{"compound": "TlTe", "space_group": "I4/mcm", "method": "BLYP", "unit cell volume (16 atoms) [Å³]": 643.7}
{"compound": "wurtzite InSb", "method": "HSE06", "cell volume V (Z = 2) [Å³]": 140.1}
{"compound": "Hf4CN2", "space_group": "C2/m", "method": "r²SCAN", "volume of the unit cell [Å³]": 189.8, "number of atoms in the cell": 14}
{"compound": "ZrSi4C5", "space_group": "P3m1", "method": "GFN1-xTB (tight binding)", "cell volume V [Å³]": 123.7, "number of formula units Z": 1, "volume per atom [Å³]": 12.37}
{"compound": "PdPt5V4", "space_group": "P4/mmm", "method": "HSE06", "cell volume (Z = 1) [Å³]": 140.5}
{"compound": "BiRh2Ca2", "space_group": "C2/c", "method": "r²SCAN", "unit-cell volume [Å³]": 454.0, "number of formula units Z": 4}
{"compound": "Zr4W2C3P3", "space_group": "C2/c", "method": "r²SCAN", "cell volume V [Å³]": 695.0, "number of formula units Z": 4}
{"compound": "TiAl3-type Ga3Nb", "method": "PBE+rVV10L", "conventional cell volume [Å³]": 127.2, "number of atoms in the cell": 8}